First-principles data

Within QSGW, defect chalcopyrite cadmium thiogallate (on the r2SCAN structure) is found to have a calculated energy band gap of 4.23 eV. When CdGa2S4 (I-4) is measured, the band gap is 3.44 eV (298 K, direct; nature of gap disputed, absorption).
Within r2SCAN+rVV10, fcc Pt (111) on cubic SiC2N4 (111) is found to have a shortest interfacial contact distance of 2.10 Å.
Within r²SCAN, a neutral native As interstitial in AsSi2Sr5 (No. 140) (32-atom cell) is found to have a density of states within about 0.4 eV of the Fermi energy of 0.253 states/eV per atom.
Within HSE06 + SOC, electron carriers in O3-NaO2Rh is found to have a thermoelectric power at 900 K and a carrier density of 1e+18 cm⁻³ of -781 μV/K, a thermoelectric power at 900 K and a carrier density of 1e+19 cm⁻³ of -583 μV/K, a thermoelectric power at 900 K and a carrier density of 1e+20 cm⁻³ of -386 μV/K and a thermoelectric power at 900 K and a carrier density of 1e+21 cm⁻³ of -197 μV/K.
ordered Ba0.5Sr0.5Ni2 (No. 71) was studied in r²SCAN (remark: doubtful: the average over energy may be far from the value at the Fermi level itself, and can even change the other way), where its density of states within about 0.2 eV of the Fermi energy equals 1.175 states/eV per atom.
IPTe (No. 156) was studied in rVV10, where its V/N equals 30.6 Å³/atom.
Within r2SCAN+rVV10, cubic FeNi3 (110) on cubic ScPtSb (110) is found to have a shortest interfacial contact distance of 2.45 Å and a potential step due to the interface dipole of 0.26 eV.
Mn3Ni2O24P6Ti (No. 1) was studied in r2SCAN+U, where its 24 component of the elastic stiffness tensor in Voigt notation equals -0.9 GPa, its 25 component of the elastic stiffness tensor in Voigt notation equals 16.8 GPa, its 26 component of the elastic stiffness tensor in Voigt notation equals -0.2 GPa, its 34 component of the elastic stiffness tensor in Voigt notation equals -0.7 GPa, its 35 component of the elastic stiffness tensor in Voigt notation equals 12.3 GPa and its 36 component of the elastic stiffness tensor in Voigt notation equals -2.4 GPa.
Ce2Ni5Zn2 (No. 166) was studied in r²SCAN, where its plasma energy ħω_p equals 2.13 eV, its rms electron group velocity at E_F equals 1.56 ×10⁵ m/s, its figure of merit ρ_0λ equals 21.1 ×10⁻¹⁶ Ω m², its minimum unscreened plasma frequency equals 1.90 eV, its max. plasma freq. equals 2.24 eV and its figure of merit ρλ along the optimal transport axis equals 19.1 ×10⁻¹⁶ Ω m².
Ag4Au3 (No. 71) was studied in r²SCAN, where its electronic DOS at the Fermi energy equals 0.24 per eV per atom.
Cr3FeW2 (No. 166) was studied in r²SCAN, where its bulk modulus equals 275 GPa.
Within HSE06, Al4Cr2Mn3O12 (No. 12) is found to have a maximum absolute site-projected moment within Mn spheres of 4.03 Bohr magnetons and a maximum absolute site-projected moment within Cr spheres of 2.48 Bohr magnetons.
Hf2S5SeSn (No. 8) was studied in PET-OMat-S+D3(BJ) (machine-learned potential) (remark: without LO-TO splitting), where its ω_max(Γ) equals 325 cm^-1.
Ga5Sb3Sr (No. 215) was studied in r2SCAN+rVV10, where its calculated energy band gap equals 0.00 eV.
Ag4GaAl3 (C2/m) was studied in r²SCAN, where its reflectivity for light of wavelength 450 nm equals 75 %, its reflectivity for light of wavelength 550 nm equals 75 %, its reflectivity for light of wavelength 633 nm equals 77 % and its reflectivity for light of wavelength 650 nm equals 77 %.
MoN3V2 (No. 155) was studied in LDA, where its softest optical mode frequency at q = 0 (negative if unstable) equals 331.7 cm^-1.